First-principles data

Al₅Cu (C2/m, no. 12) was studied in EAM (force field), where its lowest zone-center optical phonon frequency (negative if imaginary) equals 119.5 cm⁻¹.
the CFLaN₂ (100) surface (Cmcm, no. 63) (top layer CFLaN2, then CFLaN2, from the bulk band edges) was studied in HSE06, where its surface electron affinity χ equals 1.48 eV.
Within HSE06, CuPd₂Y₃ (P-3m1, no. 164) is found to have an electronic density of states near the Fermi level (within about 0.4 eV) of 0.551 states/eV per atom.
RbKBa2P2 (P-4m2) (2 + 2 superlattice) was studied in MS2 (remark: doubtful: it includes the strain energy of another functional's geometry), where its heat of formation equals -0.73 eV atom⁻¹.
Within r²SCAN, BrF₂Rb (R-3m, no. 166) is found to have a lowest zone-center optical phonon frequency (negative if imaginary) of 67.40 cm⁻¹.
a-Zn₀.₅₃Si₀.₂Sn₀.₁₅In₀.₁₂O₁.₄₁ was studied in r2SCAN+rVV10 (remark: a learned potential made the glass), where its mass density ρ_m equals 5.305 g/cm³, its modulus of elasticity equals 96.907 GPa, its mean cation coordination number equals 4.655, its average distance between bonded atoms equals 1.972 Å and its E_form equals -1.985 eV atom⁻¹.
Within r²SCAN, Au₃CaY₂ (P4/mmm, no. 123) is found to have a n(Y 4d) per atom summed over filled states of 2.2, an E_F-referenced center of mass of the occupied Y 4d partial DOS of -2.64 eV, a n(Au 5d) per atom summed over filled states of 9.6 and an E_F-referenced center of mass of the occupied Au 5d partial DOS of -4.93 eV.
KCuSe (P4/nmm) was studied in r²SCAN, where its electron effective mass m* equals 0.16 mₑ.
CGa₆Ta₁₀ (P-31m, no. 162) was studied in r²SCAN, where its NN Ta–C separation equals 2.24 Å, its minimum Ta–Ta interatomic distance equals 2.63 Å and its NN Ta–Ga separation equals 2.68 Å.
Ga₂SeTe₃Zn (P1, no. 1) was studied in r2SCAN with spin–orbit coupling, where its Δ_SO equals 0.74 eV, its spin splitting of the valence band equals 6 meV, its VB spin-splitting coefficient α equals 0.29 eV Å, its magnitude of the conduction-band spin splitting equals 11 meV and its spin-splitting strength α in the conduction band equals 0.44 eV Å.
NbPtRhTa (Pmmm, no. 47) was studied in r²SCAN, where its interband contribution to ε_2 at 3 eV equals 16 and its interband contribution to ε_2 at 5 eV equals 12.
Within PET-MAD-S 1.6 (machine-learned potential), Ta5W3 (Cmmm) is found to have a lowest zone-center optical phonon frequency (negative if imaginary) of 102.7 cm⁻¹.
Within r²SCAN, As₂C₃Zr₅ (R-3m, no. 166) is found to have a colour parameter L* of 74, a CIELAB red-green coordinate a* of -3, a CIELAB b* of 1 and a CIELAB chroma C* of 3.
Nb₂O₃ (R-3, no. 148) (at a temperature of 600 K) was studied in r²SCAN, where its ω at 50% κ_ph accumulation (100 nm grains) equals 75 cm⁻¹ and its ω at 90% κ_ph accumulation (100 nm grains) equals 190 cm⁻¹.
a-Se₇₇Si₂₃ was studied in r2SCAN+rVV10 (remark: a learned potential made the glass; its conductivities tend to be high), where its 300 K min. thermal conductivity (Cahill-Pohl) equals 0.24 W/(m·K), its high-temperature amorphous limit of thermal conductivity (Cahill–Pohl) equals 0.24 W/(m·K), its longitudinal elastic wave speed equals 2.06 km/s and its shear wave speed equals 1.09 km/s.
zincblende CdTe (F-43m, no. 216) (strained +1.5% in shear between [110] and [001]) was studied in PBEsol on HSE06 bands with spin–orbit coupling, where its isotropic average of the electron mobility at T = 300 K equals 1212 cm2/V·s and its 300 K hole mobility μ_p, avg. over crystal directions equals 101.1 cm2/V·s. Experimentally, unstrained CdTe (zinc blende, F-43m) has a hole mobility of 100 cm²/(V s) (approximate). Experimentally, unstrained CdTe (zincblende, F-43m) has an electron mobility of 1000 cm²/(V s) (300 K).
Within r2SCAN with spin–orbit coupling, BiInS₄Zn (Imma, no. 74) is found to have a spin splitting of the valence band of 0.00 meV, a VB spin-splitting coefficient α of 0.00 eV Å, a magnitude of the conduction-band spin splitting of 0.00 meV and a spin-splitting strength α in the conduction band of 0.00 eV Å.
the GaMoTaTi (101) surface (P4mm, no. 99) (top layer half a plane of Mo, then Ti and, on the other side, top layer half a plane of Mo, then Ta) was studied in r²SCAN, where its average surface energy of the two slab faces equals 2.59 J/m2 and its average isotropic surface stress (positive = tensile) equals 1.7 N/m.
Within r2SCAN+U+rVV10, Br₂Cl₃Mo (P-1, no. 2) is found to have a μ_0M_s of 0.073 T.
Within HSE06+BSE, C₄H₁₁NO₂Te (Pmn2₁, no. 31) (under 1.5 GPa) is found to have a binding energy of the lowest zero-momentum exciton of 1.048 eV, a lowest bright exciton energy of 3.116 eV and an index of refraction n at a wavelength of 589 nm accounting for electron-hole attraction of 1.927.
Within GGA-PBEsol, Sc2CuAgSn2S6 (Cm) (+2% uniaxial strain along [100], other dimensions held) (remark: without LO-TO splitting) is found to have a top zone-centre optical mode of 360 cm⁻¹.
Br₉TaTe (P2₁/m, no. 11) was studied in r2SCAN+rVV10, where its volume equals 32.7 Å^3/atom.
HoK₃O₉Si₃ (Pmn2₁, no. 31) was studied in r²SCAN, where its hole effective mass along b equals 4.4 mₑ and its hole effective mass along [100] equals 9.5 mₑ.
Within HISS, FeGa₁₂Ru₃ (Amm2, no. 38) (biaxially strained by +3.6% in the (001) plane) is found to have a volume of 17.6 Å^3/atom.